DFT (PBEsol) predicts that Hf2N (I41/amd) has a volume of the unit cell (12 atoms) of 182.3 Å³. r2SCAN+rVV10 predicts that hexagonal VB$_2$ has a volume of the unit cell of 23.27 Å³, a number of atoms in the cell of 3 and a volume per atom of 7.755 Å³.